Simulation summary

## CsRb<sub>3</sub>Sc<sub>4</sub>S<sub>8</sub> (#160)
DFT (PBEsol) results
unit cell volume (hexagonal axes): 1150 Å³
number of formula units Z: 3

## ScAlGe (#11)
DFT (PBEsol) results
volume of the unit cell (Z = 2): 105.4 Å³

## Au<sub>2</sub>Cu (#12)
HISS results
unit cell volume: 94.12 Å³
number of atoms in the cell: 6

## 4Hb-tantalum diselenide
PBE+D3(BJ) results
volume of the conventional unit cell: 250.7 Å³
number of formula units Z: 4
volume per atom: 20.89 Å³